With GW (G0W0@HSE06), we obtain for α-SnO (P4/nmm) a calculated minimum direct band gap of 3.11 eV, a VBM quasiparticle weight Z of 0.80 and a Z<sub>CBM</sub> of 0.82. In the lab, it shows a smallest direct gap of 2.27 eV. With DFT-HSE06, we obtain for CsLi<sub>2</sub>SbI<sub>6</sub> (R-3, no. 148) a calculated minimum direct band gap of 3.32 eV, a calculated band-gap energy (incl. SOC) of 2.91 eV and a calculated min. direct gap (incl. SOC) of 3.00 eV.